Computed values

When ordered In0.875Al0.125P (space group F-43m) is calculated with HSE06 with spin–orbit coupling, the intrinsic σ/τ at 900 K is 0.00013 ×10¹⁸ per Ω m s. We ran r2SCAN meta-GGA on Co-Y-Al-B amorphous alloy (19 at.% Y, 7 at.% Al and 6 at.% B, balance Co) (remark: a learned potential made the glass) and found that its ρ is 6.882 g/cm³ and its formation energy is -0.035 eV atom⁻¹. When SrMg2CoH8 (space group P-3m1) is calculated with r2SCAN meta-GGA, the 3d orbital population per Co atom (occupied states) is 8.1, the cobalt 3d band centre (filled states only, Fermi level at zero) is -3.94 eV, the 1s orbital population per H atom (occupied states) is 1.5 and the hydrogen 1s band centre (filled states only, Fermi level at zero) is -5.95 eV. We ran MGGAC on MgC2 (space group P42/mnm) ((001) biaxial strain, ε = +0.8%) and found that its median energy of optical transitions is 7.629 eV.